At the PBEsol level, the (10-12) ScPo surface in P63/mmc, #194 shows an E_surf of 0.68 J/m2.

According to r²SCAN, Ba2Ag3Zn4In in P-4m2 has a main component Vzz of the EFG tensor at Ba of -1.11 ×10²¹ V/m², a barium electric field gradient (EFG) asymmetry parameter of 0.40, a magnitude of CQ(Ba) of 6.31 MHz, a Ba NQR frequency ν_NQR (highest line) of 3.24 MHz, a main component Vzz of the EFG tensor at In of -6.11 ×10²¹ V/m² and an indium electric field gradient (EFG) asymmetry parameter of 0.00.

At the r²SCAN level, the (110) surface of Mn3Co4Ge in I4/mmm shows an E_surf of 2.16 J/m2.

At the r²SCAN level, AgScS2 in P-3m1, #164 shows an αe of 1.25, an electron-polaron binding energy Eb of 38 meV, a polaron mass for electrons of 0.71 m₀, an αh of 1.09, a binding energy of the hole polaron of 33 meV and a hole effective mass including the polaron correction of 0.58 m₀.

According to r²SCAN, eta-Ti3NiAl2N has a spectral width of the hyperbolic region of 0.00 eV, a metric chroma (C*) of 5, a lightness L* of 74, a CIE a* of 5, a b* of 2 and a minimum plasma energy over polarizations of 1.61 eV.

According to r²SCAN, Ba2CaB2S6 in C2/m, #12 has a per-axis rms displacement of Ba atoms from equilibrium at 298 K of 0.121 Å, a per-axis rms displacement of Ca atoms from equilibrium at 298 K of 0.113 Å, a per-axis rms displacement of B atoms from equilibrium at 298 K of 0.103 Å and a per-axis rms displacement of S atoms from equilibrium at 298 K of 0.124 Å.

According to r²SCAN+rVV10, Nd4PmTm3Se8 in R-3m, #166 (remark: 4f levels left out) has a theoretical bandgap of 0.00 eV.

At the r²SCAN + spin-orbit coupling level, spinel HgAl2Se4 (remark: The undoped crystal's own electrons and holes change the coefficient by 10 μV/K or more up to 10¹⁸ per cm³ at 900 K, and the second set's often at heavier doping and lower temperature too. Those values hang on the gap, and on giving electrons and holes the same relaxation time. r2SCAN usually makes a gap too narrow. HSE06 gives these bands a gap of 1.27 eV) shows a Seebeck coefficient at zero doping and T = 600 K of -521 μV/K and a Seebeck coefficient at zero doping and T = 900 K of -338 μV/K.

According to r²SCAN+rVV10 shifted to the HSE06 gap, Cs3OF in P21/m, #11 has a refractive index at 589 nm nearly normal to the ab plane of 1.82, a b-axis refractive index at 589 nm of 1.89 and a n(589 nm) at 10° from the a axis of 2.01.

At the r²SCAN+rVV10 level, C4H8AsOPS2 in P-1, #2 shows a C 2p orbital occupancy per atom of 3.1, a centre of gravity of the occupied C 2p states with respect to the top of the valence band of -5.26 eV, a H 1s orbital occupancy per atom of 0.6, a centre of gravity of the occupied H 1s states with respect to the top of the valence band of -5.47 eV, an As 4s orbital occupancy per atom of 1.8 and a centre of gravity of the occupied As 4s states with respect to the top of the valence band of -9.46 eV.

According to r²SCAN, Ca2Pt4AlGe3 in P-4m2 has an average volume per atom of 18.5 Å³/atom.

According to r²SCAN with HSE06 band edges, Si substituting for B in CaAl2O(BO3)2 in R-3c, #167 has an unpaired electron number in the q = +1 state of 0.00, an unpaired electron number in the q = 0 state of 1 and an unpaired electron number in the q = -1 state of 0.00.

At the r²SCAN+rVV10 level, YPuTe2 in R-3m, #166 shows a formation enthalpy of -1.53 eV/atom.

According to HSE06, Y2MnHfO6 in P21/c, #14 has a largest unsigned sphere-projected magnetic moment among manganese sites of 4.20 μ_B.

According to PBEsol, NaS in Cmce, #64 ([100], [010] shear strain component = +0.75%) (remark: doubtful: it relaxed to a cell whose proportions differ from the given one's by over 8%) has a directional harmonic mean hole mass ⟨1/mh*⟩⁻¹ of 1.399 m₀, a strain energy Es of 0.052 meV atom⁻¹ and a σ_shear of 0.133 GPa.

According to r²SCAN + spin-orbit coupling, mobile holes (h⁺) in Ba4YCuW2O12 in P4/mmm, #123 (remark: The undoped crystal's own electrons and holes change the coefficient by 10 μV/K or more up to 10²⁰ per cm³ at 300 K, up to 10²¹ at 600 K and up to 10²¹ at 900 K, and the second set's often at heavier doping and lower temperature too. Those values, of which some even have their sign reversed, hang on the gap, and on giving electrons and holes the same relaxation time. r2SCAN usually makes a gap too narrow. HSE06 gives these bands a gap of 1.37 eV) has a Seebeck coefficient at 300 K and a carrier concentration of 1e+18 cm⁻³ of -72 μV/K, a Seebeck coefficient at 300 K and a carrier concentration of 1e+19 cm⁻³ of 42 μV/K, a Seebeck coefficient at 300 K and a carrier concentration of 1e+20 cm⁻³ of 257 μV/K and a Seebeck coefficient at 300 K and a carrier concentration of 1e+21 cm⁻³ of 108 μV/K.

According to HSE06, MgVO3 in Cmcm, #63 (remark: without scattering by spins) has a κ_lat (a axis, 300 K, HSE06 BTE) of 16.09 W/(m K), a κL along b at 300 K (BTE, HSE06) of 12.79 W/(m K), a κL along c at 300 K (HSE06, phonon BTE) of 16.76 W/(m K), an isotopically pure mean κL at 300 K (HSE06, BTE) of 15.31 W/(m K) and a largest eigenvalue of the κl tensor at 300 K (HSE06 + BTE) of 16.76 W/(m K).

At the r²SCAN level, WNi5Ir6 in Immm, #71 shows a net spin moment of 0.12 μ_B/atom.

At the r²SCAN level, Na2GdIO6 in P21/c, #14 shows an O 2p orbital occupancy per atom of 5.0 and a centre of gravity of the occupied O 2p states with respect to the top of the valence band of -1.96 eV.

At the r²SCAN level, BiScSe3 in Pnma, #62 shows a bulk modulus K of 33 GPa.

According to r²SCAN, the 193Ir Mössbauer spectrum of Mg4Ir2GaSi in P-6m2 has a mean IS (vs. metallic Ir) of 0.63 mm/s.

At the r²SCAN level, Ba6MgZn5 in Cmmm shows an average Bader charge of Ba of 1.01 e, an average Bader charge of Mg of -0.58 e and an average Bader charge of Zn of -1.10 e.

At the r²SCAN level, SrNb3O7N in Cm, #8 shows a ∂Eg/∂p of -6.8 meV/GPa, a theoretical band gap volume deformation potential of 0.79 eV, a theoretical hydrostatic deformation potential of the lowest direct gap (dE/d ln V) of 0.31 eV and a B of 117 GPa.

According to r²SCAN+rVV10, Bi2In4S9 in P21/m, #11 (T = 300 K) has a lattice thermal conductivity κL in the a direction of 0.49 W/(m K), a lattice contribution to the b-axis thermal conductivity of 1.4 W/(m K) and a lattice thermal conductivity along [001] of 0.52 W/(m K).

According to HSE06 + spin-orbit coupling, marcasite-type OsTe2 has an undoped a-axis Seebeck coefficient at 600 K of -13 μV/K, an undoped a-axis Seebeck coefficient at 900 K of -89 μV/K, a Seebeck tensor component Sbb at 600 K without doping of -44 μV/K, a Seebeck tensor component Sbb at 900 K without doping of 18 μV/K, an undoped c-axis Seebeck coefficient at 600 K of -169 μV/K and an undoped c-axis Seebeck coefficient at 900 K of -163 μV/K.

According to r²SCAN, CoGaAl2 in Cmcm, #63 has an average volume per atom of 13.8 Å³/atom.

According to r²SCAN, K2AgPbF6 in P21/c, #14 has a Pb 6p orbital occupancy per atom of 0.7, a centroid of the occupied Pb 6p PDOS (EF = 0) of -4.86 eV, a F 2p orbital occupancy per atom of 5.7 and a centroid of the occupied F 2p PDOS (EF = 0) of -3.90 eV.

According to PET-MAD-S 1.6 (machine-learned potential), SnGeSe2 in C2/m, #12 (under uniaxial strain of +1% in the [0001] direction) has a strain energy Es of 0.449 meV atom⁻¹ and a uniaxial tensile stress (negative in compression) of 0.568 GPa.

According to r²SCAN with HSE06 band edges, F substituting for O in SrLaInO4 in Pca21, #29 (Wyckoff position 4a at (0.17, 0.78, 0.08), chemical potentials most favourable to the defect) (remark: further charges may be stable) has a formation energy for EF in the middle of the band gap of 0.27 eV.

According to r²SCAN, In4Ga2AlAs7 in C2 has an average volume per atom of 25.9 Å³/atom.

According to r²SCAN, LaTaN2O in Fmmm, #69 (under uniaxial strain of +1.5% in the [100] direction) has an average electron effective mass of 0.38 m₀.

According to HSE06, Al substituting for Zn in CdZnTe2 in P-4m2, #115 has an E(+1/0) - E_VBM of 1.80 eV and an E_CBM - E(+1/0) of 0.01 eV.